At the r2SCAN with spin–orbit coupling level, TiNbPd₆ [P4/mmm] shows an orbital moments (spins along c, Nb) of -0.034 μB, an orbital moments (spins along a, Ti) of -0.004 μB and an orbital moments (spins along a, Nb) of -0.028 μB.

According to PBEsol, Rb₂ZnO₂ [I4/mmm] has a lowest optical phonon at the zone centre (negative if imaginary) of 59.29 cm⁻¹, a mean electronic relative permittivity of 2.975 and a long-wavelength refractive index (mean over directions) of 1.725.

According to r2SCAN, Ge₂TaNbS₄ [P6̄m2] has an elastic constant (C11) of 164 GPa, an elastic constant (C12) of 48.7 GPa, an elastic constant (C13) of 19.1 GPa, an elastic constant (C33) of 192 GPa and an elastic constant (C44) of 17.6 GPa.

According to r2SCAN+U, ErFeO3 [Pnma] (at 600 K) has a lattice thermal conductivity (a) of 2.8 W/(m K), a lattice thermal conductivity (b) of 2.5 W/(m K) and a lattice thermal conductivity (c) of 2.8 W/(m K).